Calculated properties

Compound	Symmetry	Functional	Remark	Result
BiCuIn	No. 216	DFT (r2SCAN)	-	conventional cell volume (12 atoms) 284.3 Å³; volume per atom 23.69 Å³
AlMgPdPt	No. 216	DFT (r2SCAN)	-	conventional cell volume (16 atoms) 236.7 Å³
LuScRh2	Fm-3m	DFT (r2SCAN)	-	conventional cell volume 280.8 Å³; number of atoms in the cell 16
YInOSe	R3m	MACE-MPA-0 (machine-learned potential)	-	conventional cell volume (hexagonal axes, Z = 3) 281.5 Å³; volume per atom 23.46 Å³
Sb2Ta	No. 139	hybrid DFT (HSE06)	-	conventional cell volume 126.1 Å³; number of atoms in the cell 6; volume per atom 21.02 Å³
In2O5Pb2	No. 71	DFT-PBEsol	-	conventional cell volume 436.0 Å³; number of atoms in the cell 18
RbSe3	No. 2	hybrid DFT (HSE06)	-	conventional cell volume 562.6 Å³; number of atoms in the cell 16
AgCa2ScTe4	No. 10	DFT (r2SCAN)	-	conventional cell volume 236.5 Å³; number of formula units Z 1
AuInTe2	No. 156	MACE-MPA-0 (machine-learned potential)	-	conventional cell volume 143.8 Å³; number of formula units Z 1; volume per atom 35.96 Å³
Nb2O3	No. 148	DFT (r2SCAN)	-	conventional cell volume (hexagonal axes) 819.0 Å³; number of atoms in the cell 60
CuFe3Ge2Ni2	No. 69	DFT (r2SCAN)	doubtful	conventional cell volume (32 atoms) 381.6 Å³
KNaS4Tl2	No. 124	DFT (r2SCAN)	-	conventional cell volume (16 atoms) 396.6 Å³
Al2BaO6Pb	No. 148	DFT (LDA)	-	conventional cell volume (hexagonal axes) 434.9 Å³; number of atoms in the cell 30; volume per atom 14.50 Å³
KCd2BO3BrCl	R3	hybrid DFT (HSE06)	-	conventional cell volume (hexagonal axes, Z = 3) 695.4 Å³; volume per atom 25.76 Å³
O6SnSr2Ti	No. 25	revPBE	-	conventional cell volume 136.1 Å³; number of formula units Z 1
S4Sn2TeTl2	No. 15	r2SCAN+rVV10	-	conventional cell volume (Z = 4) 996.8 Å³; volume per atom 27.69 Å³
BaMgSeTe	No. 6	DFT-PBEsol	-	conventional cell volume 238.8 Å³; number of atoms in the cell 8
AlC3TaZr	No. 15	PW91	-	conventional cell volume 276.0 Å³; number of atoms in the cell 24; volume per atom 11.50 Å³
AlBNSb	No. 187	PBE+D3(BJ)	-	conventional cell volume 64.25 Å³; number of atoms in the cell 4; volume per atom 16.06 Å³
AuTe3TlZr	No. 11	r2SCAN+rVV10	-	conventional cell volume 352.6 Å³; number of formula units Z 2
CaGe2Ru2	No. 139	DFT (r2SCAN)	-	conventional cell volume 180.5 Å³; number of formula units Z 2
CuRuZr4	No. 123	SevenNet-0 (machine-learned potential)	-	conventional cell volume 118.0 Å³; number of formula units Z 1
Ba24Cr7O48S	No. 8	DFT (r2SCAN)	-	conventional cell volume (Z = 2) 3224 Å³; volume per atom 20.15 Å³
GaGeRu	No. 216	DFT-PBEsol	-	conventional cell volume 198.7 Å³; number of formula units Z 4; volume per atom 16.56 Å³